Computed values

| Formula | Space group | System | Method | Remark | Result | measured |
|---|---|---|---|---|---|---|
| rock-salt MgSe | Fm-3m | Se vacancy | r2SCAN with HSE06 band edges | further charges may be stable | emission bandwidth at 300 K for hole capture by a center of charge +1 0.47 eV | - |
| Ta₆Co₁₂AsP₁₁ | P31m, No. 157 | - | r2SCAN+rVV10 | - | average DOS within approximately ±0.4 eV of the Fermi level 0.543 states/eV per atom | - |
| fergusonite LuNbO₄ | - | interstitial H (Hᵢ) | r2SCAN with HSE06 band edges | - | (+/-) thermodynamic transition level above the valence band edge 3.95 eV; (+/-) thermodynamic transition level below the conduction band edge 1.27 eV | - |
| Ca3MgTe2Br4 | R3m | gap: HSE06, wavelength: 193, period: 100, width: 30, height: 150 | Meep, on r2SCAN+rVV10 with the gap of HSE06 | - | wire-grid polarisation extinction ratio for 193 nm light 36.0 dB; TM transmittance of the wire-grid polarizer at 193 nm 27 % | - |
| Ba3MgSb2O9 | P63/mmc | Al on Mg's site, in the growth that favours it most | r2SCAN with HSE06 band edges | - | charge-state +1 formation energy (E_F at the VB maximum) -2.54 eV; charge-state -1 formation energy (E_F at the VB maximum) 5.74 eV | - |
| ordered GeTe₀.₈Se₀.₂ | I4/mmm, No. 139 | - | r2SCAN + spin-orbit coupling | The undoped crystal's own electrons and holes change the coefficient by 10 μV/K or more up to 10¹⁸ per cm³ at 300 K, up to 10¹⁹ at 600 K and up to 10²⁰ at 900 K, and the second set's often at heavier doping and lower temperature too. Those values hang on the gap, and on giving electrons and holes the same relaxation time. r2SCAN usually makes a gap too narrow. HSE06 gives these bands a gap of 0.25 eV | a-axis electrical conductivity per relaxation time σ/τ of the undoped material at 600 K 8.9 ×10¹⁸ per Ω m s; a-axis electrical conductivity per relaxation time σ/τ of the undoped material at 900 K 21 ×10¹⁸ per Ω m s; σ_cc/τ at zero doping and T = 600 K 5.9 ×10¹⁸ per Ω m s; σ_cc/τ at zero doping and T = 900 K 15 ×10¹⁸ per Ω m s | - |
| Ca₂NiIrSn₄ | Amm2, No. 38 | 119Sn nuclear gamma resonance (NGR) spectrum | r2SCAN | - | average Mössbauer isomer shift (IS) referenced to CaSnO₃ or SnO₂ 1.89 mm/s | - |
| Ca₅Pd₂Sn | I4/mcm, No. 140 | - | r2SCAN | - | density of states at the Fermi level with spin-orbit coupling 0.56 per eV per atom | - |
| Sr₂CaAl₂Ge₂ | Immm, No. 71 | - | r2SCAN | - | ε′(633 nm) 13; imaginary permittivity ε″ at 633 nm 15 | - |
| C26H24CuN6O6 | P-1 | - | r2SCAN+rVV10 | - | average Bader charge of N -1.32 e; average Bader charge of H 0.12 e; average Bader charge of Cu 1.16 e; average Bader charge of C 0.43 e; average Bader charge of O -1.24 e | - |
| HgIrCl₆ | C2, No. 5 | atomically thin sheet, 2 layers | rev-vdW-DF2 | - | energy of cleavage 0.22 J/m^2 | - |
| Ba4Ga4SnSe12 | P-421c | - | r2SCAN+rVV10 | - | shear modulus 17.3 GPa; elastic modulus (E) 44.7 GPa; lateral contraction ratio ν 0.30; ρ_calc 5.20 g/cm^3; inverse volume compressibility 36.4 GPa; universal anisotropy factor A_U 0.58 | density 5.221 g/cm³ (tetragonal, X-ray density) |
| La₈Cu₃O₁₆ | P1, No. 1 | - | r2SCAN | - | C11 256 GPa; C12 110 GPa; C13 109 GPa; C22 241 GPa; C23 63.6 GPa; C33 251 GPa | - |
| Y2CrSbO7 | Imma | - | r2SCAN+U | - | mean free path at which the normalized cumulative κ_ph reaches 0.5 at 300 K in r²SCAN+U BTE calculations 29.4 nm; Γ_4ph/Γ_total of heat-carrying phonons at 300 K (r2SCAN+U, BTE) 17.7 %; gain in phonon thermal conductivity at 300 K with a single isotope per element (r2SCAN with a Hubbard U) 0.09 % | - |
| Cu₂CdSiSe₂S₂ | Fmm2, No. 42 | n-type conduction | r2SCAN + spin-orbit coupling | - | peak τ-scaled power factor σS²/τ at 600 K under the constraint abs(S) ≥ 100 μV K⁻¹ 4.5 ×10¹⁰ W/(m K² s); peak τ-scaled power factor σS²/τ at 900 K under the constraint abs(S) ≥ 100 μV K⁻¹ 10 ×10¹⁰ W/(m K² s) | - |
| interface between TiSi and BeTe(110) | - | - | r2SCAN with HSE06 band edges | this method failed a lab check: a barrier's change between two contacts on one III–V crystal; this method failed a lab check: a barrier's change between two nitrides or other such compounds on Si or Ge | Schottky barrier height for electrons 1.42 eV; Schottky barrier height for holes 0.99 eV | - |
| MoFeNi₁₄ | P4/mmm, No. 123 | neutral Ni vacancy defect (v_Ni) (site 5 of 5), 32-atom cell | r2SCAN | - | average DOS within approximately ±0.4 eV of the Fermi level 0.986 states/eV per atom; spin polarization around the Fermi energy -54.28 %; total spin magnetic moment of the cell 21.61 Bohr magnetons; maximum atom-resolved spin moment 3.328 Bohr magnetons | - |
| SrAu2O4 | I41/a | - | r2SCAN | - | conduction-band Fröhlich electron–phonon coupling constant 1.97; electron polaron stabilization energy 79 meV; electron polaron mass 3.2 m_0; mean polar LO phonon energy 39 meV | - |
| Ti₂Nb₂Co | I4/mmm, No. 139 | - | r2SCAN | - | ε′(633 nm) -9.0; imaginary permittivity ε″ at 633 nm 28 | - |
| Ca₄IrGe | C2/c, No. 15 | - | r2SCAN | - | ρ_calc 4.20 g/cm^3 | - |
| LaSi₅ | C2/m, No. 12 | - | r2SCAN | - | C44 50.0 GPa; C55 49.4 GPa; C66 43.1 GPa; C15 -22.7 GPa; C25 5.6 GPa; C35 -6.2 GPa | - |
| Cs₂HfF₆ | P3̄m1, No. 164 | - | BLYP | - | E_f -3.55 eV atom⁻¹ | - |
| AgAl2O2(PO4) | C2/c | - | r2SCAN | - | average QTAIM atomic volume of Ag 19.7 Å^3; average QTAIM atomic volume of Al 3.4 Å^3; average QTAIM atomic volume of P 2.7 Å^3; average QTAIM atomic volume of O 15.0 Å^3 | - |
| BiSc₃Te₆ | C2/m, No. 12 | - | r2SCAN+rVV10 | - | E_f -1.11 eV atom⁻¹ | - |
| TiPtBi | R3̄m, No. 166 | - | r2SCAN+rVV10 | - | V_zz(Ti) 3.64 ×10²¹ V/m²; EFG asymmetry (Ti) 0.00; magnitude of the Ti quadrupole coupling constant 21.7 MHz; highest Ti NQR frequency 4.65 MHz; V_zz(Bi) 12.1 ×10²¹ V/m²; EFG asymmetry (Bi) 0.00 | - |
| Ba₂YInTe₅ | Cmc2₁, No. 36 | n-type conduction | r2SCAN + spin-orbit coupling | The undoped crystal's own electrons and holes change the coefficient by 10 μV/K or more up to 10¹⁸ per cm³ at 900 K, and the second set's often at heavier doping and lower temperature too. Those values hang on the gap, and on giving electrons and holes the same relaxation time. r2SCAN usually makes a gap too narrow. HSE06 gives these bands a gap of 1.14 eV | 900 K Seebeck coefficient when doped to 1e+18 carriers per cubic centimeter -491 μV K⁻¹; 900 K Seebeck coefficient when doped to 1e+19 carriers per cubic centimeter -332 μV K⁻¹; 900 K Seebeck coefficient when doped to 1e+20 carriers per cubic centimeter -153 μV K⁻¹ | - |
| As₂S₃O₁₂ | P2₁/c, No. 14 | - | r2SCAN+rVV10 | - | b-axis hole effective mass 3.2 m_0; hole band mass in a direction inclined at 18° to [100] 12 m_0; hole mass 18° off the ab-plane normal 13 m_0 | - |
| CsCu₃SSe | P3m1, No. 156 | - | LDA | - | cell volume per atom 25.8 Å^3/atom | - |
| Y₂Au₃Zn₂ | Cmcm, No. 63 | - | r2SCAN | - | optical absorption per unit volume of a small spherical particle in water between 400 and 700 nm 24 μm²/μm³; optical absorption per unit volume of a small spherical particle in water between 700 and 1350 nm 3.7 μm²/μm³ | - |
| MgSn₄Se₅ | I4/m, No. 87 | - | HSE06 | - | computed E_g (direct) 0.697 eV | - |
| ordered Cs₀.₂₅K₀.₇₅Cl | Cmmm, No. 65 | +4.5% biaxial strain in the (010) plane | r2SCAN | - | lowest zone-center optical phonon frequency (negative if imaginary) 41.82 1/cm | - |
| Rh2Pt5 | C2/m | +1% uniaxial strain along [100] | PET-OMAD-S (machine-learned potential) | - | cell volume per atom 14.6 Å^3/atom | - |